SevenNet-0 (machine-learned potential) run on Sc4S7O (Cm) (remark: doubtful: it relaxed to a cell whose proportions differ from the given one's by over 8%) finished: volume of the conventional unit cell = 454.0 Å³, number of formula units Z = 2
r2SCAN meta-GGA run on dimagnesium silicate (Mg2SiO4) (Fd-3m) finished: volume of the conventional unit cell (56 atoms) = 522.0 Å³